First-principles data

formula & space group & system & theory & volumetric change [%] \\
\hline
trigonal In4Al2N3As3 & P3m1 & under an applied pressure of 6 GPa & r2SCAN meta-GGA & -5.884 \\
trigonal CoNiCu & P3m1 & under an applied pressure of 4 GPa & DFT (PBEsol) & -1.835 \\